Computed values

| Crystal | Space group | Method | Vibrational free energy at 50 K [meV/atom] | Vibrational free energy at 100 K [meV/atom] | Vibrational free energy at 200 K [meV/atom] | Vibrational free energy at 298 K [meV/atom] | Vibrational free energy at 600 K [meV/atom] | Vibrational free energy at 1000 K [meV/atom] |
|---|---|---|---|---|---|---|---|---|
| La3VO6 | Cmc21, No. 36 | r2SCAN+U | 52 | 50 | 37 | 16 | -86 | -280 |
| CsVO3 | Pbcm, No. 57 | r²SCAN | 62 | 57 | 40 | 14 | -101 | -309 |
| Cr2ZrO8 | Pmn21, No. 31 | r²SCAN | 75 | 73 | 60 | 41 | -52 | -230 |
| Y6TeO12 | R-3, No. 148 | r²SCAN | 64 | 63 | 54 | 38 | -47 | -217 |
| ordered CaZr0.5Ti0.5GeO5 | P-1, No. 2 | r²SCAN | 69 | 68 | 59 | 43 | -41 | -208 |
| NaBeSb | P63/mmc, No. 194 | r²SCAN | 40 | 36 | 17 | -11 | -139 | -367 |
| BaNiF5 | P212121, No. 19 | r2SCAN+U | 50 | 48 | 34 | 12 | -94 | -293 |
| ordered CuIn0.5Al0.5Te2 | I-42m, No. 121 | r2SCAN+rVV10 | 25 | 18 | -7 | -43 | -198 | -462 |
| half-Heusler TaFeSb | - | r²SCAN | 36 | 33 | 18 | -8 | -130 | -350 |
| La3Y13O24 | C2, No. 5 | r²SCAN | 57 | 55 | 46 | 28 | -64 | -242 |
| KTeOF3 | P21, No. 4 | r²SCAN | 45 | 40 | 21 | -7 | -135 | -361 |
| CaTiN2 | Pmmn, No. 59 | r²SCAN | 69 | 67 | 59 | 44 | -40 | -206 |
| CuFeCr4S8 | F-43m, No. 216 | r²SCAN | 45 | 44 | 32 | 11 | -93 | -290 |
| Y3Al2 | P42/mnm, No. 136 | r²SCAN | 28 | 24 | 4 | -27 | -166 | -410 |
| Mo2FeB2 | P4/mbm, No. 127 | r²SCAN | 67 | 66 | 58 | 44 | -38 | -201 |
| cubic TlI | - | r2SCAN+rVV10 | 3 | -13 | -62 | -123 | -356 | -726 |